La4InSnN (Cmcm)
functional: r2SCAN meta-GGA
Fermi-level density of states: 0.47 per eV per atom

palladium silicide (Pd2Si) (No. 189)
functional: HSE06 with spin–orbit coupling
number density of carriers of each sign without doping at room temperature: 2.3e+21 cm⁻³
number density of carriers of each sign without doping at 600 K: 2.4e+21 cm⁻³
number density of carriers of each sign without doping at 900 K: 2.4e+21 cm⁻³

Co3Pd5 (Cmmm), double counting: fixed, kelvin: 600
functional: PBEsol+DMFT at 600 K with a fixed double counting, paramagnetic
charge gap of the paramagnetic DMFT solution: 0.0 eV
maximum single-axis long-lived local moment of the paramagnetic phase from DMFT: 1.90 Bohr magnetons
largest instantaneous local magnetic moment along one axis from DMFT: 2.00 Bohr magnetons

hafnium antimonide (Hf5Sb9) (No. 85)
functional: r2SCAN meta-GGA
n(Hf 5d) per atom summed over filled states: 3.2
hafnium 5d band centre (filled states only, Fermi level at zero): -2.53 eV
n(Sb 5s) per atom summed over filled states: 1.6
antimony 5s band centre (filled states only, Fermi level at zero): -9.52 eV
n(Sb 5p) per atom summed over filled states: 3.4
antimony 5p band centre (filled states only, Fermi level at zero): -3.12 eV

MgCdSi2As4 (I-4), (001) surface, ending in half a plane of CdSi over 2 As, from the bulk band edges
functional: r2SCAN meta-GGA
surface electron affinity: 3.37 eV

Sc4MgPd3 intermetallic (No. 123)
functional: r2SCAN meta-GGA
n(Sc 3d) per atom summed over filled states: 1.8
scandium 3d band centre (filled states only, Fermi level at zero): -1.94 eV
n(Pd 4d) per atom summed over filled states: 9.3
palladium 4d band centre (filled states only, Fermi level at zero): -3.59 eV

CeTcPH (No. 129)
functional: r2SCAN meta-GGA
shortest Tc–P distance: 2.36 Å
shortest Ce–H distance: 2.43 Å

SrSn(PO4)2 (C2/c), at 600 K
functional: r2SCAN meta-GGA
phonon thermal conductivity: 1.7 W/m-K
κ_lat without phonon-isotope scattering: 1.7 W/m-K
lattice thermal conductivity including grain-boundary scattering (100 nm grains): 1.5 W/m-K
phonon thermal diffusivity: 0.63 mm²/s
isochoric volumetric heat capacity: 2.69 MJ/(m³ K)
heat-capacity-weighted relative anharmonic linewidth (% of phonon frequency): 4.9